Calculated properties

r²SCAN shifted to the HSE06 gap gives BaEuH$_2$Br$_2$ (P4mm) a zero-frequency electronic refractive index of 1.90, an electronic part of the relative permittivity (ε$_{el}$) of 3.60, a n at 589 nm of 1.95, a double refraction at long wavelengths of 0.004, a birefringence Δn at 589 nm of 0.002 and an Abbe number (ν$_d$) of 23. r²SCAN+rVV10 with HSE06 band edges predicts that zircon-type zirconium silicate (100) on a trigonal barium zincate (10$\bar{1}$0) substrate has a VBO (ZrSiO$_4$ − BaZnO$_2$) of -1.38 eV and a CBO (ZrSiO$_4$ − BaZnO$_2$) of 1.13 eV. r2SCAN gives orthorhombic CaZrO$_3$ (for T = 300 K) a 3rd-order/2nd-order force ratio in percent for thermal displacements with classical statistics of 15, a percentage of the inverse lifetime of heat-carrying phonons due to four-phonon collisions of 15 and a percentage of lattice thermal conductivity from wave-like tunnelling of 16. HSE06 gives the XPS In 3d5/2 signal of chalcopyrite In$_{0.5}$Ga$_{0.5}$As a binding energy relative to the valence band maximum of 441.30 eV. r2SCAN predicts that Zn$_3$MnSe$_4$ (I$\bar{4}$2m) has a paramagnetic Curie temperature θ$_p$ of -33 K. r2SCAN predicts that Sc$_4$BC$_4$ (P4/mmm) has a calculated density of 3.55 g/cm3. r²SCAN+rVV10 gives (NO)(SO$_3$Cl) (P2$_1$/c) a N 2p electron count per atom (filled states) of 2.4, a DOS-weighted average of E − E$_{VBM}$ over occupied N 2p states of -8.28 eV, a S 3p electron count per atom (filled states) of 1.4, a DOS-weighted average of E − E$_{VBM}$ over occupied S 3p states of -5.62 eV, a Cl 3p electron count per atom (filled states) of 5.2 and a DOS-weighted average of E − E$_{VBM}$ over occupied Cl 3p states of -1.37 eV. PBEsol gives BiSbO$_4$ (Cmc2$_1$) an elastic Debye temperature θ$_D$ of 389.5 K. r2SCAN gives V$_7$Co (I4/mmm) a bulk modulus B of 167 GPa. PBEsol predicts that Co2Pd2Ni3 (Cm) (+1.5% shear strain between [010] and [100]) has a net magnetic moment μ of 0.90 μB/atom. r2SCAN gives C36 TaCo$_2$ a calculated density of 12.91 g/cm3, an energy above the convex hull of competing phases of 47 meV atom⁻¹, an E$_{coh}$ of 5.86 eV atom⁻¹ and a D(E$_F$) of 1.24 per eV per atom. Experiment gives TaCo2 (α, MgZn2 type, P63/mmc) a density of 12.73 g/cm³ (X-ray density, X-ray diffraction). r²SCAN+rVV10 shifted to the HSE06 gap predicts that Tl$_2$YNpSe$_4$ (P2/m) has a calculated onset–gap separation (E$_{onset}$ − E$_{gap}$) of 0.01 eV, an absorption threshold for vertical transitions at α = 10 μm⁻¹ of 2.50 eV, an α$_{direct}$ at λ = 589 nm of 2.5 per μm and a maximum theoretical PV efficiency for a 0.5-micrometer-thick absorber (direct absorption only) of 24.3 %. r2SCAN gives AgCu2AlSe4 (I-42m) an EFG tensor eigenvalue V$_{zz}$ for Ag of 1.56 ×10²¹ V/m², an EFG asymmetry parameter η at the Ag site of 0.00, an EFG tensor eigenvalue V$_{zz}$ for Cu of -0.03 ×10²¹ V/m², an EFG tensor eigenvalue V$_{zz}$ for Al of -0.50 ×10²¹ V/m², an EFG asymmetry parameter η at the Al site of 0.00 and an abs(C$_Q$) for Al of 1.76 MHz. HSE06 gives Cs$_2$BaCo$_2$O$_6$ (C2/m) a calculated smallest direct band-gap energy E$_g$,dir of 2.47 eV. r²SCAN with HSE06 band edges gives the point defect F$_{\mathrm{O}}$ in LaV$_3$O$_9$ (P2$_1$/m) (defect at 4f (0.28, 0.11, 0.78), synthesis conditions under which it forms most readily) a midgap formation energy of 0.00 eV. r2SCAN gives NaP4N7 (C2/c) (at 300 K) a lattice thermal conductivity κ$_L$ in the a direction of 13 W m⁻¹ K⁻¹, a lattice thermal conductivity along [010] of 18 W m⁻¹ K⁻¹ and a κ$_{lat}$ (c axis) of 30 W m⁻¹ K⁻¹.